{"formula": "As2 Ca1 Ni2 Y1", "sg": "#194", "xc": "r2SCAN", "unit-cell volume (Z = 2) [Å³]": 225.0}
{"formula": "Cu1 Mg1 O2", "sg": "#187", "xc": "r2SCAN", "unit-cell volume [Å³]": 43.30, "number of formula units Z": 1}
{"formula": "As1 Cu1 O2", "sg": "#5", "xc": "r2SCAN", "unit-cell volume [Å³]": 234.9, "number of atoms in the cell": 16}
{"formula": "Nb₂BS MAX phase", "xc": "r2SCAN", "unit-cell volume (Z = 2) [Å³]": 113.7, "volume per atom [Å³]": 14.21}
{"formula": "Sc2InS", "sg": "R-3m", "xc": "MACE-MPA-0 (machine-learned potential)", "unit-cell volume (hexagonal axes) [Å³]": 252.9, "number of atoms in the cell": 12}
{"formula": "CuAu-ordered Al₀.₅Ga₀.₅As", "xc": "PBEsol", "unit-cell volume [Å³]": 91.20, "number of atoms in the cell": 4}
{"formula": "Ba1 Pt1 Sb1", "sg": "#109", "xc": "r2SCAN", "unit-cell volume (12 atoms) [Å³]": 349.9}
{"formula": "Cr1 Li1 Se2", "sg": "#227", "xc": "r2SCAN", "unit-cell volume [Å³]": 1180, "number of formula units Z": 16}
{"formula": "C₃H₈N₁₀O₄", "sg": "#2", "xc": "r2SCAN+rVV10", "unit-cell volume (50 atoms) [Å³]": 454.5}
{"formula": "Hf3Zr3Ge2Si", "sg": "P-62m", "xc": "r2SCAN", "unit-cell volume [Å³]": 177.1, "number of formula units Z": 1}
{"formula": "B2 YZn", "sg": "#221", "xc": "PBE", "unit-cell volume [Å³]": 45.61, "number of atoms in the cell": 2, "volume per atom [Å³]": 22.80}
{"formula": "Ni1 O1", "sg": "#131", "xc": "rigid-ion Morse (force field)", "unit-cell volume (Z = 2) [Å³]": 47.24, "volume per atom [Å³]": 11.81}